DFT results

Crystal	Space group	Method	Result
SrBiO2Br	Cmcm	r²SCAN	electron–LO-phonon coupling constant αe 3.18; polaronic binding energy of a conduction electron 113 meV; Fröhlich polaron coupling constant for holes 7.24; averaged LO-phonon energy ELO 35 meV
Hg3ZrS2Cl6	P21/c	r2SCAN+rVV10 and r2SCAN	electron–LO-phonon coupling constant αe 4.19; polaronic binding energy of a conduction electron 92 meV; effective mass of the electron polaron 3.2 m₀; Fröhlich polaron coupling constant for holes 6.03; averaged LO-phonon energy ELO 21 meV
AgCd2InS4	I-42m	r2SCAN+rVV10 and r2SCAN	electron–LO-phonon coupling constant αe 0.428; polaronic binding energy of a conduction electron 15 meV; effective mass of the electron polaron 0.15 m₀; Fröhlich polaron coupling constant for holes 0.921; polaron binding energy Ep (holes) 33 meV; averaged LO-phonon energy ELO 35 meV
c-Zr3N4	I-43d	r²SCAN	electron–LO-phonon coupling constant αe 0.577; polaronic binding energy of a conduction electron 44 meV; effective mass of the electron polaron 0.46 m₀; Fröhlich polaron coupling constant for holes 0.768; polaron binding energy Ep (holes) 58 meV; h⁺ polaron eff. mass 0.93 m₀
Cu3Ga3SiSe8	P-4	r²SCAN	electron–LO-phonon coupling constant αe 0.216; polaronic binding energy of a conduction electron 6.6 meV; effective mass of the electron polaron 0.15 m₀; Fröhlich polaron coupling constant for holes 0.537; polaron binding energy Ep (holes) 17 meV; h⁺ polaron eff. mass 0.91 m₀
Ca2GaRhO5	Cmc21	r²SCAN	electron–LO-phonon coupling constant αe 2.29; polaronic binding energy of a conduction electron 136 meV; effective mass of the electron polaron 1.7 m₀; averaged LO-phonon energy ELO 59 meV
DyTiO3Cl	C2/m	r²SCAN	electron–LO-phonon coupling constant αe 7.78; averaged LO-phonon energy ELO 65 meV
hexagonal La2O2S	P-3m1	r²SCAN	electron–LO-phonon coupling constant αe 2.32; polaronic binding energy of a conduction electron 131 meV; effective mass of the electron polaron 1.6 m₀; Fröhlich polaron coupling constant for holes 3.14; polaron binding energy Ep (holes) 179 meV; h⁺ polaron eff. mass 4.1 m₀
Li(NH3)I	Cmc21	r2SCAN+rVV10 and r2SCAN	electron–LO-phonon coupling constant αe 1.94; polaronic binding energy of a conduction electron 66 meV; effective mass of the electron polaron 0.56 m₀; Fröhlich polaron coupling constant for holes 4.11; polaron binding energy Ep (holes) 147 meV; averaged LO-phonon energy ELO 33 meV
HgZnS2	Cm	r²SCAN	electron–LO-phonon coupling constant αe 0.579; polaronic binding energy of a conduction electron 15 meV; effective mass of the electron polaron 0.13 m₀; Fröhlich polaron coupling constant for holes 1.21; polaron binding energy Ep (holes) 33 meV; averaged LO-phonon energy ELO 26 meV
BaSrAg2Se2F2	P4mm	r²SCAN	electron–LO-phonon coupling constant αe 1.72; polaronic binding energy of a conduction electron 45 meV; effective mass of the electron polaron 0.44 m₀; Fröhlich polaron coupling constant for holes 3.43; polaron binding energy Ep (holes) 94 meV
Sc3GaO6	R-3	r²SCAN	electron–LO-phonon coupling constant αe 4.04; polaronic binding energy of a conduction electron 366 meV; Fröhlich polaron coupling constant for holes 3.98; polaron binding energy Ep (holes) 360 meV; averaged LO-phonon energy ELO 85 meV
Lu2ZrO5	Cmcm	r²SCAN	electron–LO-phonon coupling constant αe 1.75; polaronic binding energy of a conduction electron 136 meV; effective mass of the electron polaron 0.69 m₀; Fröhlich polaron coupling constant for holes 3.37; polaron binding energy Ep (holes) 269 meV; h⁺ polaron eff. mass 4.0 m₀
monoclinic SrBiO3	-	r²SCAN	electron–LO-phonon coupling constant αe 1.21; polaronic binding energy of a conduction electron 59 meV; effective mass of the electron polaron 0.48 m₀; averaged LO-phonon energy ELO 48 meV
Cu2BeGeS4	I-42m	r²SCAN	electron–LO-phonon coupling constant αe 0.296; polaronic binding energy of a conduction electron 15 meV; effective mass of the electron polaron 0.46 m₀; Fröhlich polaron coupling constant for holes 0.379; polaron binding energy Ep (holes) 19 meV; h⁺ polaron eff. mass 0.74 m₀
AlSe	P-6m2	r2SCAN+rVV10 and r2SCAN	electron–LO-phonon coupling constant αe 0.595; polaronic binding energy of a conduction electron 25 meV; effective mass of the electron polaron 0.80 m₀; Fröhlich polaron coupling constant for holes 0.695; polaron binding energy Ep (holes) 30 meV; h⁺ polaron eff. mass 0.68 m₀
HfTiO4	I4_1md	r²SCAN	electron–LO-phonon coupling constant αe 4.59; polaronic binding energy of a conduction electron 389 meV; Fröhlich polaron coupling constant for holes 3.38; polaron binding energy Ep (holes) 281 meV; h⁺ polaron eff. mass 4.4 m₀; averaged LO-phonon energy ELO 79 meV
BaGe2F6	C2/c	r²SCAN	electron–LO-phonon coupling constant αe 7.54; Fröhlich polaron coupling constant for holes 8.56; averaged LO-phonon energy ELO 34 meV
SrY2O4	Pnma	r²SCAN	electron–LO-phonon coupling constant αe 2.82; polaronic binding energy of a conduction electron 185 meV; effective mass of the electron polaron 1.5 m₀; averaged LO-phonon energy ELO 63 meV
Ba4SnAs4	P4_2/nmc	r2SCAN+rVV10 and r2SCAN	electron–LO-phonon coupling constant αe 1.89; polaronic binding energy of a conduction electron 36 meV; Fröhlich polaron coupling constant for holes 1.67; polaron binding energy Ep (holes) 32 meV; h⁺ polaron eff. mass 1.2 m₀; averaged LO-phonon energy ELO 19 meV
CdSe	P6_3mc	r2SCAN+rVV10 and r2SCAN	electron–LO-phonon coupling constant αe 0.372; polaronic binding energy of a conduction electron 9.6 meV; effective mass of the electron polaron 0.10 m₀; Fröhlich polaron coupling constant for holes 0.994; polaron binding energy Ep (holes) 26 meV
chalcopyrite CaGeN2	-	r²SCAN	electron–LO-phonon coupling constant αe 1.05; polaronic binding energy of a conduction electron 68 meV; effective mass of the electron polaron 0.39 m₀; Fröhlich polaron coupling constant for holes 1.83; polaron binding energy Ep (holes) 124 meV; h⁺ polaron eff. mass 1.5 m₀
BaSm2Se4	Pnma	r2SCAN+rVV10 and r2SCAN	electron–LO-phonon coupling constant αe 1.63; polaronic binding energy of a conduction electron 40 meV; effective mass of the electron polaron 0.69 m₀; Fröhlich polaron coupling constant for holes 2.16; polaron binding energy Ep (holes) 54 meV; averaged LO-phonon energy ELO 24 meV
Ba2HfO2S2	I4/mmm	r²SCAN	electron–LO-phonon coupling constant αe 2.89; polaronic binding energy of a conduction electron 129 meV; effective mass of the electron polaron 1.3 m₀; Fröhlich polaron coupling constant for holes 2.89; polaron binding energy Ep (holes) 127 meV; h⁺ polaron eff. mass 1.3 m₀
α-SrCN2	Pnma	r²SCAN	electron–LO-phonon coupling constant αe 2.82; polaronic binding energy of a conduction electron 137 meV; effective mass of the electron polaron 1.2 m₀; Fröhlich polaron coupling constant for holes 4.63; polaron binding energy Ep (holes) 229 meV; averaged LO-phonon energy ELO 47 meV
CaCuSF	P4/nmm	r²SCAN	electron–LO-phonon coupling constant αe 1.43; polaronic binding energy of a conduction electron 60 meV; effective mass of the electron polaron 0.50 m₀; Fröhlich polaron coupling constant for holes 3.49; polaron binding energy Ep (holes) 156 meV; averaged LO-phonon energy ELO 41 meV
layered perovskite Ca3Ti2O7	-	r²SCAN	electron–LO-phonon coupling constant αe 2.77; polaronic binding energy of a conduction electron 237 meV; averaged LO-phonon energy ELO 82 meV
cubic perovskite CsCaF3	-	r²SCAN	electron–LO-phonon coupling constant αe 4.16; polaronic binding energy of a conduction electron 168 meV; effective mass of the electron polaron 1.2 m₀; averaged LO-phonon energy ELO 38 meV
CaGe(BO3)2	R-3	r²SCAN	electron–LO-phonon coupling constant αe 3.53; polaronic binding energy of a conduction electron 274 meV; effective mass of the electron polaron 3.1 m₀; Fröhlich polaron coupling constant for holes 7.14; averaged LO-phonon energy ELO 75 meV
CaAl2Si2-type BaMg2As2	P-3m1	r2SCAN+rVV10 and r2SCAN	electron–LO-phonon coupling constant αe 0.949; polaronic binding energy of a conduction electron 25 meV; effective mass of the electron polaron 0.48 m₀; Fröhlich polaron coupling constant for holes 0.986; polaron binding energy Ep (holes) 26 meV; h⁺ polaron eff. mass 0.67 m₀
MgGa2SnN4	I-42m	r²SCAN	electron–LO-phonon coupling constant αe 0.390; polaronic binding energy of a conduction electron 33 meV; effective mass of the electron polaron 0.18 m₀; Fröhlich polaron coupling constant for holes 1.17; polaron binding energy Ep (holes) 101 meV; h⁺ polaron eff. mass 1.6 m₀
C24H20BCs	I-42m	r2SCAN+rVV10 and r2SCAN	electron–LO-phonon coupling constant αe 1.07; polaronic binding energy of a conduction electron 30 meV; effective mass of the electron polaron 2.7 m₀; averaged LO-phonon energy ELO 28 meV